Calculated properties

Compound, Symmetry, Functional, Result
Al3Cu3Ta4Si2, Amm2, PBE, unit cell volume (24 atoms) 345.1 Å³
TaHf3S5Te3, P3m1, rev-vdW-DF2, unit-cell volume (Z = 1) 287.4 Å³
Ti2CuAs3, P-4m2, PBEsol, volume of the unit cell 93.78 Å³; number of formula units Z 1
Na, Im-3m, r2SCAN, volume of the unit cell (2 atoms) 77.07 Å³
GaCoCu2, Fm-3m, PBEsol, conventional cell volume 185.9 Å³; number of atoms in the cell 16
Sn3Ag12Sb, Pmm2, PBEsol, unit cell volume 292.2 Å³; number of atoms in the cell 16
Sn4Se5S3, Cm, PBEsol, cell volume V 605.0 Å³; number of formula units Z 2
Ag2GeTe2S, Cmc21, MACE-MPA-0 (machine-learned potential), unit cell volume (24 atoms) 695.9 Å³
Ta2Co3Ge, P63/mmc, r2SCAN, unit cell volume (12 atoms) 155.3 Å³
CaZnS2, P63mc, r2SCAN, volume of the conventional unit cell (8 atoms) 176.2 Å³
CuBa2Cl6, I4/mmm, LDA, cell volume V 407.2 Å³; number of atoms in the cell 18; volume per atom 22.62 Å³
ScWFe, Imma, PBEsol, unit cell volume 186.0 Å³; number of atoms in the cell 12; volume per atom 15.50 Å³
Pt4CsGe4, I4/m, r2SCAN, cell volume V 370.8 Å³; number of formula units Z 2
NbZr2AlO8, I-4, CHGNet 0.3.0 (machine-learned potential), volume of the unit cell (Z = 2) 265.9 Å³
TiPb9O11, P4, r2SCAN+rVV10, volume of the unit cell 380.5 Å³; number of formula units Z 1; volume per atom 18.12 Å³
CuLa2CsSe4, Cmcm, r2SCAN, unit cell volume (32 atoms) 971.8 Å³
Li2ZnSe2, P-4m2, r2SCAN+rVV10, volume of the conventional unit cell (Z = 2) 194.9 Å³; volume per atom 19.49 Å³
GeSb2Se4, R3m, rVV10, unit cell volume (hexagonal axes) 571.5 Å³; number of atoms in the cell 21
As2S2Se, Immm, PET-OMat-S (machine-learned potential), volume of the conventional unit cell (Z = 2) 225.1 Å³; volume per atom 22.51 Å³
V2In, I4/mmm, PBEsol, unit cell volume (Z = 2) 93.22 Å³
PdCo, P3m1, EAM (force field), cell volume V 105.4 Å³; number of atoms in the cell 8
Pt3Pd3GeSi2, P-6, PBE, volume of the conventional unit cell (Z = 1) 135.1 Å³
Ga2AgCuBr8, C2, PBEsol+D3(BJ), volume of the unit cell 663.6 Å³; number of atoms in the cell 24
Al3CO2, P3, r2SCAN+rVV10, volume of the unit cell (72 atoms) 747.4 Å³